DFT results

| Compound | Functional | Remark | Thermal conductivity κ at 100 K [W/m-K] | Thermal conductivity κ at 150 K [W/m-K] | Thermal conductivity κ at 200 K [W/m-K] | Thermal conductivity κ at 250 K [W/m-K] | Thermal conductivity κ at 400 K [W/m-K] | Thermal conductivity κ at 500 K [W/m-K] |
|---|---|---|---|---|---|---|---|---|
| a-Zr62Ti12Si26 | DFT-r2SCAN | a learned potential made the glass; this method failed its lab check | 1.72 | 2.42 | 3.10 | 3.78 | 5.78 | 7.12 |